Computed values

Sc₄AsS₃ (space group No. 139) by PBEsol → unit cell volume (Z = 2) 284.3 Å³